First-principles data

| Crystal | Symmetry | Case | Functional | Remark | Result |
|---|---|---|---|---|---|
| BeHgS2 | Pmc21 | - | PET-MAD-S 1.6 (machine-learned potential) | - | min. optical phonon freq. at Γ (imag. as negative) 28.87 cm⁻¹ |
| Li2CdGeS2Te2 | Fmm2 | - | r2SCAN meta-GGA | - | min. optical phonon freq. at Γ (imag. as negative) 46.34 cm⁻¹ |
| AgSn2 | I4/mcm | - | HSE12 | - | min. optical phonon freq. at Γ (imag. as negative) 34.45 cm⁻¹ |
| AuAsO2 | P21/m | -0.8% equibiaxial strain in (001) | DFT (PBEsol) | - | min. optical phonon freq. at Γ (imag. as negative) 54.86 cm⁻¹; relative permittivity εr (electronic contribution, averaged over directions) 8.322; n_avg (long-wavelength limit, mean over directions) 2.885 |
| SnMoS3Te | P3m1 | - | rVV10 | - | min. optical phonon freq. at Γ (imag. as negative) 19.52 cm⁻¹ |
| Ba2Ca2SiGeSe8 | Pm | at the lattice parameters of Ba2Ca2SiGeS8 | DFT (PBEsol) | - | min. optical phonon freq. at Γ (imag. as negative) -45.07 cm⁻¹ |
| HfPt2Au | P4/mmm | - | HSE06 hybrid DFT | - | min. optical phonon freq. at Γ (imag. as negative) 77.98 cm⁻¹ |
| MgYSn2 | P4/mmm | under +1.5% shear between [001] and [110] | HISS | - | min. optical phonon freq. at Γ (imag. as negative) 85.90 cm⁻¹ |
| La2InTe | Cmcm | - | DFT (PBEsol) | - | min. optical phonon freq. at Γ (imag. as negative) 32.55 cm⁻¹ |
| TaW4Mo4 | I4/mmm | - | DFT (PBEsol) | - | min. optical phonon freq. at Γ (imag. as negative) 118.1 cm⁻¹ |
| Pb2CuO4 | I4/mmm | - | r2SCAN meta-GGA | - | min. optical phonon freq. at Γ (imag. as negative) -56.75 cm⁻¹ |
| Rb3NbO4 | Imm2 | - | MACE-MPA-0 (machine-learned potential) | - | min. optical phonon freq. at Γ (imag. as negative) -95.15 cm⁻¹ |
| Pt2AuIn | P4/mmm | - | MACE-MPA-0 (machine-learned potential) | - | min. optical phonon freq. at Γ (imag. as negative) 69.34 cm⁻¹ |
| VWRh6 | P4/mmm | - | DFT (PBEsol) | - | min. optical phonon freq. at Γ (imag. as negative) 107.6 cm⁻¹; phonon resistivity ρph perpendicular to c at T = 300 K 10.83 μΩ cm; c-axis electron-phonon resistivity at 300 K 10.85 μΩ cm; λ 0.292; electron mean free path (EMFP) at 300 K 9.628 nm |
| HfSn2S3Se3 | R3 | - | rVV10 | - | min. optical phonon freq. at Γ (imag. as negative) 53.80 cm⁻¹ |
| Y3NiAg2 | P4/mmm | - | DFT (PBEsol) | - | min. optical phonon freq. at Γ (imag. as negative) 56.45 cm⁻¹ |
| ZrMo2Se8 | P-3m1 | - | rev-vdW-DF2 | - | min. optical phonon freq. at Γ (imag. as negative) -30.11 cm⁻¹ |
| CdZn3Se3Te | R3m | on the lattice of MgZn3Se3Te | DFT (PBEsol) | - | min. optical phonon freq. at Γ (imag. as negative) 29.39 cm⁻¹ |
| Zr2S | P-3m1 | - | SevenNet-l3i5 (machine-learned potential) | - | min. optical phonon freq. at Γ (imag. as negative) 139.3 cm⁻¹ |
| ordered AlAs0.5Sb0.5 | Pmn21 | 1.5 GPa | DFT (PBEsol) | - | min. optical phonon freq. at Γ (imag. as negative) 36.53 cm⁻¹; isotropic average of the lattice thermal conductivity tensor at 300 K 21.11 W/m-K; mean κ_lat of the monoisotopic crystal at T = 300 K 21.35 W/m-K |
| MgCdZn2S4 | P-42m | +2% biaxial strain in the (001) plane | DFT-LDA | - | min. optical phonon freq. at Γ (imag. as negative) 69.33 cm⁻¹ |
| SnPbSi2Se6 | P312 | - | DFT-LDA | - | min. optical phonon freq. at Γ (imag. as negative) 30.61 cm⁻¹ |
| TaAgPtZn | I-4m2 | - | HSE06 hybrid DFT | doubtful: it relaxed to a cell whose proportions differ from the given one's by over 8% | min. optical phonon freq. at Γ (imag. as negative) 107.9 cm⁻¹ |
| NbZr5C6 | P-3m1 | - | PET-OMAD-S (machine-learned potential) | - | min. optical phonon freq. at Γ (imag. as negative) 95.16 cm⁻¹ |
| GaBN2 | R3m | - | DFT (PBEsol) | - | min. optical phonon freq. at Γ (imag. as negative) 260.2 cm⁻¹ |
| rutile HfO2 | P42/mnm | 2.5 GPa | DFT (PBEsol) | - | min. optical phonon freq. at Γ (imag. as negative) 92.44 cm⁻¹ |
| Pb3SnS4 | R-3m | - | DFT (PBEsol) | - | min. optical phonon freq. at Γ (imag. as negative) 39.85 cm⁻¹ |
| CuAlS2 | P-4m2 | 9 GPa | DFT (PBEsol) | - | min. optical phonon freq. at Γ (imag. as negative) 78.03 cm⁻¹; isotropic average of the lattice thermal conductivity tensor at 300 K 8.432 W/m-K; κL (⊥ c, 300 K) 9.216 W/m-K; mean κ_lat of the monoisotopic crystal at T = 300 K 8.516 W/m-K |
| ScV2B6 | P6/mmm | - | DFT (PBEsol) | - | min. optical phonon freq. at Γ (imag. as negative) 287.4 cm⁻¹; phonon resistivity ρph perpendicular to c at T = 300 K 9.868 μΩ cm; c-axis electron-phonon resistivity at 300 K 9.645 μΩ cm; λ 0.217; electron mean free path (EMFP) at 300 K 12.55 nm |
| ordered GeS0.5Te0.5 | R3m | 6 GPa | r2SCAN+rVV10 | - | min. optical phonon freq. at Γ (imag. as negative) 51.92 cm⁻¹ |
| ordered Mg0.2Hg0.8Se | I-4m2 | - | PET-MAD-S 1.6 (machine-learned potential) | - | min. optical phonon freq. at Γ (imag. as negative) 19.16 cm⁻¹ |
| LaCuO2 | P63/mmc | - | PBEsol+U | - | min. optical phonon freq. at Γ (imag. as negative) 31.64 cm⁻¹ |